Simulation summary

[HSE06] HoLi2IO6 (R-3) (remark: 4f levels left out): calculated electronic band gap = 4.92 eV
[HSEsol] CaNb2O6 (Pbcn): calculated electronic band gap = 5.40 eV
[r2SCANh+SOC] Sr3AsSb (Pmmn): calculated electronic band gap = 1.57 eV
[rSCAN] PdTa (P4/nmm), biaxial ε∥ = +3%, (001) plane: calculated electronic band gap = 0.00 eV
[SCAN] RuW2B12 (Immm): calculated electronic band gap = 0.00 eV
[HSE06] MnAg2Na2Cl6 (C2/m): calculated electronic band gap = 4.04 eV
[HSE12] Ni3SbI3 (Pm): calculated electronic band gap = 0.00 eV
[SCAN] PtRh2LuB (P4/mmm): calculated electronic band gap = 0.00 eV